DFT results

r2SCAN predicts that MoNiPt6 in C2/m, #12 has a density of states at the Fermi energy of 0.81 per eV per atom.
r2SCAN predicts that Sr2GaGe3 in Cm, #8 has a density of states at the Fermi energy of 0.33 per eV per atom.
r2SCAN predicts that Y12Co6Au in Im-3 has a density of states at the Fermi energy of 0.84 per eV per atom.
r2SCAN gives Ca2InN in Cmcm, #63 a density of states at the Fermi energy of 0.28 per eV per atom.
r2SCAN+rVV10 gives RbLiSnSb2 in I-4m2, #119 a density of states at the Fermi energy of 0.017 per eV per atom.
r2SCAN gives YCo2 in P6/mmm, #191 a density of states at the Fermi energy of 0.26 per eV per atom.
r2SCAN predicts that Ba6SrMg5 in Immm, #71 has a density of states at the Fermi energy of 0.95 per eV per atom.
r2SCAN predicts that Ta2V3Co in R-3m, #166 has a density of states at the Fermi energy of 0.77 per eV per atom.
r2SCAN predicts that Ba2Zn4SnSi3 in P4mm, #99 has a density of states at the Fermi energy of 0.16 per eV per atom.
r2SCAN gives Ti2CrNiIr2Al2 in P-4m2, #115 a density of states at the Fermi energy of 0.49 per eV per atom.
r2SCAN gives La2MnRh3As4 in P-4m2, #115 a density of states at the Fermi energy of 0.43 per eV per atom.
r2SCAN predicts that Sc2HfNi in Cmcm, #63 has a density of states at the Fermi energy of 1.02 per eV per atom.
r2SCAN+U gives Cu2CoO4 in Fd-3m a density of states at the Fermi energy of 0.027 per eV per atom.
r2SCAN predicts that YRhSi2 in Cmcm has a density of states at the Fermi energy of 0.43 per eV per atom.
r2SCAN gives Ce2NpTaN6 in P21/c, #14 a density of states at the Fermi energy of 0.66 per eV per atom.
r2SCAN predicts that RuPt4 in I4/m, #87 has a density of states at the Fermi energy of 1.23 per eV per atom.